Calculated properties

Calculations on Ba3Ca12Mg [P4/mmm] with r2SCAN meta-GGA yield an electric field gradient (EFG) Vzz at magnesium nuclei of 0.44 ×10²¹ V/m², a ηQ(Mg) of 0.00, a magnitude of CQ(Mg) of 2.14 MHz and a highest-frequency Mg NQR line of 0.641 MHz.